{"formula": "Zr-Rh-Cu-Al compound Zr₂RhCu₃Al₂", "sg": "P3m1", "xc": "PET-OMat-S (machine-learned potential)", "frequency of the lowest Γ-point optical mode (negative values denote imaginary frequencies) [1/cm]": 103.5}
{"formula": "silver(111)–zirconia(1̄11) (baddeleyite structure) interface", "measured": "Ag on ZrO2: work of adhesion = 0.43 J/m² (liquid metal)", "xc": "r²SCAN+rVV10", "remark": "this method failed a lab check: a work of adhesion's change between two substrates", "work of separation W_sep [J/m^2]": 0.720, "adhesion work (no more than twice the surface energy of the metal) [J/m^2]": 0.721, "contact angle θ [°]": 115}
{"formula": "Mo7Co6", "sg": "R-3m", "xc": "MACE-MPA-0 (machine-learned potential)", "remark": "without LO-TO splitting", "highest phonon wavenumber at q = 0 (without LO–TO splitting) [1/cm]": 281}
{"formula": "K₂ZrO₂(O₂)", "sg": "P1̄", "xc": "r2SCAN", "density [g/cm³]": 3.30, "formation energy with respect to competing phases [meV atom⁻¹]": 40, "atomisation energy per atom [eV atom⁻¹]": 4.99}
{"formula": "calcium bismuth fluoride Ca₂BiF", "sg": "P2₁/c", "case": "(001) facet, 10.3 Å film", "xc": "HSE06", "surface EA [eV]": 2.3}
{"formula": "Y2Co2Te", "sg": "P-6m2", "xc": "LDA", "average volume per atom [Å³ per atom]": 20}
{"formula": "manganese iron tungsten oxide Mn₆Fe₂W₃O₁₈", "sg": "P1", "xc": "r²SCAN+U", "bulk modulus B [GPa]": 138}
{"formula": "BaAg₂SnSeS₃", "sg": "P1", "case": "K replacing Ba (K_{Ba}), in the growth that favours it most", "xc": "r²SCAN+rVV10 with HSE06 band edges", "formation energy with the Fermi level at midgap [eV]": -0.54}